Computed values

Formula & Space group & Method & Result \\
\hline
Am1 Nb1 O4 & No. 13 & r2SCAN & magnetic moment 0.00 μB per formula unit \\
Cu4 Mg1 Mn1 & No. 216 & r2SCAN & total spin moment 4.19 μB per formula unit \\
cryolite-type Na$_3$ScF$_6$ & - & HSE06 & net moment 0.00 μB/formula unit \\
X2-Y$_2$SiO$_5$ & No. 15 & HSE06 & net magnetic moment 0.00 μB/formula unit \\